When RaPb₃Se₄ (Cmmm, No. 65) is calculated with r2SCAN shifted to the HSE06 gap + spin-orbit coupling, the computed onset above band gap is 0.24 eV, the onset of direct absorption at 10 per μm is 1.59 eV, the direct absorption at 589 nm is 28 per μm and the efficiency of an ideal solar cell 0.5 μm thick by direct absorption is 16.0 %.

We ran r2SCAN+rVV10 shifted to the HSE06 gap on Fr₂PuBr₆ (P3̄m1, No. 164) and found that its computed onset above band gap is 0.02 eV, its onset of direct absorption at 10 per μm is 2.88 eV, its direct absorption at 589 nm is 0.00 per μm and its efficiency of an ideal solar cell 0.5 μm thick by direct absorption is 15.3 %.

When Cu2Ga2Te3S (C2) is calculated with r2SCAN+rVV10 shifted to the HSE06 gap, the computed onset above band gap is 0.11 eV, the onset of direct absorption at 10 per μm is 2.36 eV, the direct absorption at 589 nm is 5.6 per μm and the efficiency of an ideal solar cell 0.5 μm thick by direct absorption is 28.6 %.

We ran r2SCAN+rVV10 shifted to the HSE06 gap on K₂SnAs₂S₆ (P3̄, No. 147) and found that its computed onset above band gap is 0.29 eV, its onset of direct absorption at 10 per μm is 2.91 eV, its direct absorption at 589 nm is 0.00 per μm and its efficiency of an ideal solar cell 0.5 μm thick by direct absorption is 15.2 %.

We ran r2SCAN shifted to the HSE06 gap on RbTl₂Np₃O₁₂ (R3̄m, No. 166) and found that its computed onset above band gap is 0.78 eV, its onset of direct absorption at 10 per μm is 3.17 eV, its direct absorption at 589 nm is 0.00 per μm and its efficiency of an ideal solar cell 0.5 μm thick by direct absorption is 4.6 %.

We ran r2SCAN shifted to the HSE06 gap on Li₄Ba₂SrAs₄ (Immm, No. 71) and found that its computed onset above band gap is 1.12 eV, its onset of direct absorption at 10 per μm is 2.58 eV, its direct absorption at 589 nm is 8.1 per μm and its efficiency of an ideal solar cell 0.5 μm thick by direct absorption is 9.6 %.

When V₃O₄F₂ (Pc, No. 7) is calculated with r2SCAN+U shifted to the HSE06 gap, the computed onset above band gap is 0.11 eV, the onset of direct absorption at 10 per μm is 1.92 eV, the direct absorption at 589 nm is 25 per μm and the efficiency of an ideal solar cell 0.5 μm thick by direct absorption is 24.4 %.

We ran r2SCAN shifted to the HSE06 gap on Tl₂CuF₈ (C2/m, No. 12) and found that its computed onset above band gap is 0.74 eV, its onset of direct absorption at 10 per μm is 4.18 eV, its direct absorption at 589 nm is 0.00 per μm and its efficiency of an ideal solar cell 0.5 μm thick by direct absorption is 4.4 %.

We ran r2SCAN+rVV10 shifted to the HSE06 gap on Tl₂ZrSe₃ (P2₁/m, No. 11) and found that its computed onset above band gap is 0.49 eV, its onset of direct absorption at 10 per μm is 2.07 eV, its direct absorption at 589 nm is 13 per μm and its efficiency of an ideal solar cell 0.5 μm thick by direct absorption is 19.2 %.

We ran r2SCAN+rVV10 shifted to the HSE06 gap on ICl₂ (P1, No. 1) and found that its computed onset above band gap is 0.04 eV, its onset of direct absorption at 10 per μm is 2.94 eV, its direct absorption at 589 nm is 0.00 per μm and its efficiency of an ideal solar cell 0.5 μm thick by direct absorption is 8.0 %.

We ran r2SCAN+rVV10 shifted to the HSE06 gap on Ba2YAg5Se6 (C2/m) and found that its computed onset above band gap is 0.31 eV, its onset of direct absorption at 10 per μm is 2.87 eV, its direct absorption at 589 nm is 0.34 per μm and its efficiency of an ideal solar cell 0.5 μm thick by direct absorption is 15.7 %.

When C7H7CuINO2 (P21/c) is calculated with r2SCAN+rVV10 shifted to the HSE06 gap, the computed onset above band gap is 0.06 eV, the onset of direct absorption at 10 per μm is 4.73 eV, the direct absorption at 589 nm is 0.87 per μm and the efficiency of an ideal solar cell 0.5 μm thick by direct absorption is 17.9 %.

We ran r2SCAN shifted to the HSE06 gap on LiY2AgSe4 (P2/m) and found that its computed onset above band gap is 0.60 eV, its onset of direct absorption at 10 per μm is 3.28 eV, its direct absorption at 589 nm is 0.00 per μm and its efficiency of an ideal solar cell 0.5 μm thick by direct absorption is 4.7 %.

When K₃PuNb₂O₉ (P3̄m1, No. 164) is calculated with r2SCAN shifted to the HSE06 gap, the computed onset above band gap is 0.62 eV, the onset of direct absorption at 10 per μm is 3.97 eV, the direct absorption at 589 nm is 0.00 per μm and the efficiency of an ideal solar cell 0.5 μm thick by direct absorption is 3.4 %.

We ran r2SCAN shifted to the HSE06 gap on Rb₃Th₂NpN₆ (C2/m, No. 12) and found that its computed onset above band gap is 0.44 eV, its onset of direct absorption at 10 per μm is 2.91 eV, its direct absorption at 589 nm is 0.00 per μm and its efficiency of an ideal solar cell 0.5 μm thick by direct absorption is 10.8 %.

When KC₃O₃ (Fddd, No. 70) is calculated with r2SCAN shifted to the HSE06 gap, the computed onset above band gap is 0.10 eV and the onset of direct absorption at 10 per μm is 1.90 eV.